{"formula": "CsAgPtF₆", "sg": "P312", "xc": "r2SCAN shifted to the HSE06 gap", "static index of refraction (electronic only)": 1.54, "ε∞": 2.36, "refractive index at 589 nm": 1.56, "birefringence Δn at long wavelengths": 0.037, "589 nm birefringence": 0.044, "Abbe number (νd)": 38}
{"formula": "Li4CrW2SbO12", "sg": "P1", "xc": "r2SCAN+U shifted to the HSE06 gap", "static index of refraction (electronic only)": 2.19, "ε∞": 4.79, "refractive index at 589 nm": 2.27, "birefringence Δn at long wavelengths": 0.051, "589 nm birefringence": 0.063, "Abbe number (νd)": 19}
{"formula": "SrCd₂As₂", "sg": "P3̄m1", "xc": "r2SCAN+rVV10 shifted to the HSE06 gap", "static index of refraction (electronic only)": 3.31, "ε∞": 10.9, "refractive index at 589 nm": 3.75, "birefringence Δn at long wavelengths": 0.119, "589 nm birefringence": 0.137, "absorption threshold for vertical transitions at α = 1 μm⁻¹ [eV]": 1.01}
{"formula": "Mo2O2(PO4)(P2O7)", "sg": "C2/c", "xc": "r2SCAN+U shifted to the HSE06 gap", "static index of refraction (electronic only)": 3.45, "ε∞": 11.9, "refractive index at 589 nm": 1.84, "birefringence Δn at long wavelengths": 3.068, "589 nm birefringence": 0.437, "absorption threshold for vertical transitions at α = 1 μm⁻¹ [eV]": 0.27}
{"formula": "Ba₃B₆O₁₁(OH)₂", "sg": "Pc", "xc": "r2SCAN shifted to the HSE06 gap", "static index of refraction (electronic only)": 1.66, "ε∞": 2.76, "refractive index at 589 nm": 1.67, "birefringence Δn at long wavelengths": 0.012, "589 nm birefringence": 0.012, "Abbe number (νd)": 73}
{"formula": "C5H5N3O4", "sg": "P21/c", "xc": "r2SCAN+rVV10 shifted to the HSE06 gap", "static index of refraction (electronic only)": 1.81, "ε∞": 3.29, "refractive index at 589 nm": 1.88, "birefringence Δn at long wavelengths": 0.280, "589 nm birefringence": 0.304, "Abbe number (νd)": 16}
{"formula": "Fe2BP3O12", "sg": "P63/m", "xc": "r2SCAN+U shifted to the HSE06 gap", "static index of refraction (electronic only)": 1.74, "ε∞": 3.03, "refractive index at 589 nm": 1.78, "birefringence Δn at long wavelengths": 0.012, "589 nm birefringence": 0.015, "Abbe number (νd)": 25}
{"formula": "YSeI", "sg": "Pmmn", "xc": "r2SCAN+rVV10 shifted to the HSE06 gap", "static index of refraction (electronic only)": 2.26, "ε∞": 5.13, "refractive index at 589 nm": 2.40, "birefringence Δn at long wavelengths": 0.094, "589 nm birefringence": 0.132, "Abbe number (νd)": 12}